Crystal, Space group, Method, Remark, Result
In3GaSe3S, Pmc2_1, HSE06+D3, -, cell volume V 450.7 Å³; number of formula units Z 2
GaSbSe, Cm, rev-vdW-DF2, -, unit cell volume 354.8 Å³; number of atoms in the cell 12; volume per atom 29.57 Å³
Y2InN, C2/m, PBEsol, -, unit cell volume 164.1 Å³; number of atoms in the cell 8; volume per atom 20.51 Å³
Sr2ZnMoO6, I4/m, HSE06, -, conventional cell volume (20 atoms) 247.6 Å³
Fe2PtNi2, R-3m, EAM (force field), -, unit cell volume (hexagonal axes) 176.2 Å³; number of formula units Z 3
KAlSTe, I2_12_12_1, PET-OMat-S (machine-learned potential), -, unit cell volume (16 atoms) 510.2 Å³; volume per atom 31.89 Å³
BaCd2WO6, R3, PBE0, -, unit cell volume (hexagonal axes) 415.2 Å³; number of atoms in the cell 30; volume per atom 13.84 Å³
Y2O3, R-3c, r²SCAN, -, "cell volume V (hexagonal axes, 30 atoms) 436.8 Å³"
InSbSTe2, Imm2, PBEsol, -, volume of the conventional unit cell (20 atoms) 549.6 Å³; volume per atom 27.48 Å³
Al2C, P21/c, r²SCAN, -, conventional cell volume (48 atoms) 617.8 Å³; volume per atom 12.87 Å³
Ca2ThO4, Pbam, r²SCAN+rVV10, -, volume of the unit cell (Z = 2) 209.2 Å³
Ta12Cr, R-3m, r²SCAN, -, conventional cell volume (hexagonal axes) 705.5 Å³; number of atoms in the cell 39
Fe2Ni9Ge, P4/mmm, r²SCAN, -, volume of the conventional unit cell 131.2 Å³; number of atoms in the cell 12
GdZnSi, P-6m2, r²SCAN, -, unit cell volume (3 atoms) 60.09 Å³
SrPtZnSi2, F222, PET-OMat-S (machine-learned potential), -, unit cell volume (20 atoms) 372.8 Å³
CsTaCl6, C2/c, r²SCAN+rVV10, -, conventional cell volume 901.1 Å³; number of formula units Z 4
HgCdSBr, Cmmm, PBE, -, unit cell volume (32 atoms) 939.2 Å³
Cd2Mg2SeTe3, P3m1, PET-OMat-S (machine-learned potential), -, unit cell volume 268.0 Å³; number of atoms in the cell 8; volume per atom 33.50 Å³
Sc3P2Se, P-3m1, r²SCAN, -, cell volume V 116.0 Å³; number of atoms in the cell 6; volume per atom 19.33 Å³
Zn3HgS2Se2, R3m, PBEsol, -, unit-cell volume (hexagonal axes) 536.3 Å³; number of formula units Z 3; volume per atom 22.34 Å³
DyTaN2S, P3m1, r²SCAN, -, volume of the conventional unit cell 74.10 Å³; number of atoms in the cell 5
Ra2LaTaO6, C2/m, r²SCAN, -, unit-cell volume 335.2 Å³; number of formula units Z 2
Tl2HfF6, P-3m1, r²SCAN, -, cell volume 155.0 Å³; number of atoms in the cell 9
PdS2O7, P2_1/c, r²SCAN, -, unit cell volume (Z = 4) 528.0 Å³
CaPdInGe, R3m, r²SCAN, -, unit-cell volume (hexagonal axes) 280.4 Å³; number of atoms in the cell 12
Zr3PdNi3P4, Pm, r²SCAN, -, unit cell volume (Z = 1) 167.6 Å³
KAgC2, P4/mmm, optB86b-vdW, -, unit cell volume (Z = 1) 93.84 Å³
Fe2GaB2, P2/m, PBEsol, doubtful: it relaxed to a cell whose proportions differ from the given one's by over 8%, unit cell volume (Z = 1) 44.80 Å³
ordered Zn0.75Hg0.25S0.75Te0.25, Pmm2, Stillinger-Weber (force field), -, volume of the conventional unit cell (8 atoms) 184.6 Å³
Zr4CN3, R-3m, r²SCAN, -, volume of the conventional unit cell (hexagonal axes) 295.9 Å³; number of atoms in the cell 24
Cu2GaGe3, P-4m2, MACE-MPA-0 (machine-learned potential), -, unit cell volume 104.1 Å³; number of atoms in the cell 6
InGa5N6, C2, PBEsol, -, cell volume (24 atoms) 287.5 Å³